Computed values

## CaZnAsCl (space group R-3m)
r²SCAN+rVV10 results
unit cell volume (hexagonal axes, 24 atoms): 552.2 Å³
volume per atom: 23.01 Å³

## PbRu<sub>2</sub>O<sub>6</sub> (lead ruthenium oxide) (space group P-31m)
DFT-r2SCAN results
volume of the conventional unit cell (Z = 1): 121.7 Å³
volume per atom: 13.52 Å³

## MgZn2O3 (space group P3m1)
MACE-MPA-0 (machine-learned potential) results
cell volume V (12 atoms): 147.8 Å³
volume per atom: 12.32 Å³

## ZrTe (zirconium telluride) (space group R-3m)
DFT-r2SCAN results
volume of the conventional unit cell (hexagonal axes): 347.5 Å³
number of formula units Z: 6

## Na<sub>3</sub>TlI<sub>4</sub> (sodium thallium iodide) (space group Cmmm)
PET-MAD-S 1.6+D3(BJ) (machine-learned potential) results
cell volume: 556.8 Å³
number of atoms in the cell: 16

## C<sub>6</sub>H<sub>11</sub>NO<sub>2</sub> (space group P-1)
PET-MAD-S 1.6+D3(BJ) (machine-learned potential) results
volume of the conventional unit cell (Z = 2): 305.8 Å³
volume per atom: 7.646 Å³

## intermetallic LiNbRhIn (space group F-43m)
DFT-r2SCAN results
volume of the unit cell (Z = 4): 251.5 Å³

## Ni<sub>4</sub>O<sub>5</sub> (nickel oxide) (space group Cmcm)
LDA+U results
remark: doubtful
conventional cell volume: 316.4 Å³
number of atoms in the cell: 36

## AuAlMo<sub>2</sub>O<sub>8</sub> (gold aluminum molybdenum oxide) (space group P2)
DFT-PBE results
cell volume (Z = 1): 137.8 Å³

## YTaAs (yttrium tantalum arsenide) (space group I4/mmm)
DFT-r2SCAN results
unit cell volume: 245.0 Å³
number of atoms in the cell: 12

## Cd<sub>2</sub>P<sub>3</sub>Cl (space group C2/c)
DFT-PBEsol results
cell volume V: 526.8 Å³
number of formula units Z: 4

## YCuSTe (space group R-3m)
DFT-PBEsol results
unit cell volume (hexagonal axes, 24 atoms): 546.3 Å³

## intermetallic CuAu<sub>14</sub>Al (space group Amm2)
DFT-r2SCAN results
unit cell volume (32 atoms): 545.9 Å³
volume per atom: 17.06 Å³

## Ga3TeSeS (space group Cm, no. 8)
rVV10 results
volume of the unit cell: 642.9 Å³
number of atoms in the cell: 24

## RhPdAg4 (space group Pmmm)
AM05 results
unit cell volume: 93.89 Å³
number of atoms in the cell: 6
volume per atom: 15.65 Å³

## TaN (space group P-62m)
DFT-PBE results
conventional cell volume (Z = 3): 69.29 Å³

## bowieite (Rh<sub>2</sub>S<sub>3</sub>)
DFT-PBEsol results
volume of the unit cell: 305.8 Å³
number of formula units Z: 4

## NaLi2ScBi2 (space group P-3m1)
DFT-r2SCAN results
cell volume V: 136.1 Å³
number of formula units Z: 1

## AcZrNbO<sub>6</sub> (actinium zirconium niobium oxide) (space group P-31c)
DFT-r2SCAN results
unit cell volume: 271.1 Å³
number of atoms in the cell: 18
volume per atom: 15.06 Å³

## Sc<sub>3</sub>GaO (scandium gallium oxide) (space group Cmcm)
r²SCAN+D3(BJ)-ATM results
cell volume V (Z = 4): 329.3 Å³

## Sn2Si (space group P3m1)
MACE-MPA-0 (machine-learned potential) results
unit cell volume: 362.0 Å³
number of formula units Z: 4
volume per atom: 30.17 Å³

## Ni<sub>3</sub>P (nickel phosphide) (space group I-4)
r²SCAN0 results
unit cell volume (32 atoms): 339.8 Å³
volume per atom: 10.62 Å³

## CoB2 (space group P63/mmc)
PET-MAD-S 1.6 (machine-learned potential) results
cell volume V: 45.77 Å³
number of atoms in the cell: 6

## Cu<sub>3</sub>Co<sub>4</sub>O<sub>7</sub> (copper cobalt oxide) (space group P-3m1)
r²SCAN+U results
unit cell volume (Z = 2): 283.1 Å³
volume per atom: 10.11 Å³

## Ti (space group Fm-3m)
DFT-r2SCAN results
cell volume: 69.45 Å³
number of atoms in the cell: 4

## NbTaV<sub>2</sub>Si<sub>4</sub> (niobium tantalum vanadium silicide) (space group Pmmm)
DFT-PBEsol results
unit cell volume: 112.7 Å³
number of formula units Z: 1

## LuScIn<sub>4</sub>S<sub>8</sub> (lutetium scandium indium sulfide) (space group C2/m)
r²SCAN+SOC results
unit-cell volume (Z = 2): 669.2 Å³
volume per atom: 23.90 Å³

## Pd<sub>4</sub>Al<sub>3</sub>Ge (palladium aluminum germanide) (space group R3)
DFT-r2SCAN results
conventional cell volume (hexagonal axes, Z = 3): 349.7 Å³
volume per atom: 14.57 Å³

## Pb2ZnF6 (space group Immm)
rev-vdW-DF2 results
volume of the conventional unit cell: 273.3 Å³
number of formula units Z: 2

## MoSSe (space group P-6m2)
PBE+D3(BJ) results
volume of the unit cell (6 atoms): 110.8 Å³

## Tb<sub>2</sub>Ni<sub>3</sub>Si<sub>10</sub> (terbium nickel silicide) (space group Cmmm)
DFT-r2SCAN results
volume of the unit cell (30 atoms): 472.5 Å³

## BiI<sub>3</sub> (bismuth iodide) (space group P-31m)
PET-OMAD-S+D3(BJ) (machine-learned potential) results
cell volume V (Z = 2): 302.0 Å³
volume per atom: 37.75 Å³